HLE17 gives Pb$_3$(B$_3$O$_7$)(NO$_3$) [Pnma] (structure from r2SCAN relaxation) a calculated smallest direct gap of 3.34 eV.